Calculated properties

Calculations on Cs3KCu2P2 (Pm) with r²SCAN+rVV10 yield a unit cell volume of 243.7 Å³, a number of formula units Z of 1 and a volume per atom of 30.46 Å³.

Calculations on Zr2Te4O11Br2 (P-1) with r²SCAN+rVV10 yield a volume of the unit cell of 662.0 Å³ and a number of atoms in the cell of 38.

With r²SCAN, we obtain for MgPH (Ama2) a volume of the unit cell (Z = 4) of 210.8 Å³.

Calculations on In4AlGaF12 (C2/m) with r²SCAN yield a volume of the conventional unit cell of 509.2 Å³ and a number of formula units Z of 2.

With r²SCAN, we obtain for Ir7Zn4Ge6 (Im-3m) a cell volume of 516.1 Å³ and a number of atoms in the cell of 34.

With r²SCAN, we obtain for HfGe (Fm-3m) a cell volume V (8 atoms) of 159.0 Å³ and a volume per atom of 19.87 Å³.

Calculations on hcp Al (P63/mmc) with MS2 yield a cell volume (2 atoms) of 32.85 Å³.

With r²SCAN, we obtain for KNb2O5 (Pnma) a cell volume V (32 atoms) of 477.8 Å³ and a volume per atom of 14.93 Å³.

With r²SCAN, we obtain for SmMgIn (P-62m) a conventional cell volume (9 atoms) of 237.3 Å³.

With r²SCAN, we obtain for Sc2GaP (Cmcm) a unit cell volume (Z = 4) of 311.5 Å³.

With r²SCAN, we obtain for 14H-silicon carbide a unit cell volume (28 atoms) of 289.2 Å³.

Calculations on ZrTiN2 (R-3m) with r²SCAN+SOC yield a conventional cell volume (hexagonal axes) of 129.4 Å³ and a number of formula units Z of 3.

With PET-MAD-S 1.6 (machine-learned potential), we obtain for strontium metaniobate (SrNb2O6) (C2/m) a unit cell volume of 264.3 Å³, a number of atoms in the cell of 18 and a volume per atom of 14.68 Å³.

Calculations on chalcopyrite cadmium germanium phosphide (I-42d) with GGA-PBEsol yield a unit-cell volume (Z = 4) of 354.9 Å³.

With r²SCAN, we obtain for Ag4P2O7 (Fmm2) a conventional cell volume (52 atoms) of 771.2 Å³.

Calculations on Ag8Zn2Ga (C2/m) with r²SCAN yield a conventional cell volume of 364.1 Å³ and a number of formula units Z of 2.